Computed values

At the r2SCAN+U+rVV10 level, TlCu2TcCl8 (P-1) shows an energy above hull (E<sub>hull</sub>) of 52 meV per atom, a ρ of 4.04 g cm⁻³ and a formation energy per atom including spin-orbit coupling of -0.883 eV atom⁻¹.
According to r2SCAN+rVV10, MgBrCl (C2/m) has an energy above hull (E<sub>hull</sub>) of 4 meV per atom, an atomisation energy per atom of 3.50 eV atom⁻¹ and a ρ of 3.17 g cm⁻³.